Computed values

Task: estimate the DFT-r2SCAN result for Pa2ZnAl3 (P63/mmc).
Answer: conventional cell volume (Z = 2) 231.7 Å³

Q: What does DFT-HSE06 give for AuCd2AlS4 (I-42m)?
A: The conventional cell volume is 370.4 Å³ and the number of formula units Z is 2.

Q: What does DFT-r2SCAN give for Lu2ScRhC4 (C2/m, No. 12)?
A: The conventional cell volume (32 atoms) is 399.0 Å³ and the volume per atom is 12.47 Å³.

Q: What does MACE-MPA-0 (machine-learned potential) give for CrIr5 (Cmmm, No. 65)?
A: The conventional cell volume (Z = 2) is 169.8 Å³.

Task: estimate the DFT-r2SCAN result for CaPt8 (I4/mmm).
Answer: conventional cell volume 286.6 Å³ and number of formula units Z 2

Task: estimate the DFT-r2SCAN result for Be3CdZn2Se6 (P3m1, No. 156).
Answer: conventional cell volume (Z = 1) 250.1 Å³ and volume per atom 20.84 Å³

Task: estimate the DFT-r2SCAN result for güggenite (Cu2MgO3).
Answer: conventional cell volume (Z = 2) 118.9 Å³

Task: estimate the r²SCAN+U result for Ca2AgNi2V2O8(AsO4) (Ibca).
Answer: conventional cell volume (160 atoms) 1899 Å³

Q: What does PET-OMat-S (machine-learned potential) give for Ta2WB2 (P4/mbm, No. 127)?
A: The conventional cell volume (Z = 2) is 123.3 Å³.

Task: estimate the DFT-PBEsol result for lithium orthothiostannate (P-42_1c, No. 114).
Answer: conventional cell volume (18 atoms) 330.3 Å³

Task: estimate the DFT-r2SCAN result for Pd8AgSn2 (Immm, No. 71).
Answer: conventional cell volume 364.1 Å³ and number of formula units Z 2

Q: What does r²SCAN-L give for Sr2Au3Ge (R-3m)?
A: The conventional cell volume (hexagonal axes, 18 atoms) is 416.9 Å³.